formula, symmetry, system, theory, result
Tl3AgS2, C2/m, -, r²SCAN+SOC, spin-orbit-induced spin splitting in the valence band 0.00 meV; spin-splitting parameter α of the valence band 0.00 eV Å; SOC-induced conduction-band spin splitting 0.00 meV; SOC-induced spin-splitting parameter α (conduction band) 0.00 eV Å
monoclinic calcium carbide-III, -, p-type transport, r²SCAN+SOC, S at carrier concentration 1e+18 cm⁻³ and T = 900 K 855 μV/K; S at carrier concentration 1e+19 cm⁻³ and T = 900 K 656 μV/K; S at carrier concentration 1e+20 cm⁻³ and T = 900 K 458 μV/K; S at carrier concentration 1e+21 cm⁻³ and T = 900 K 260 μV/K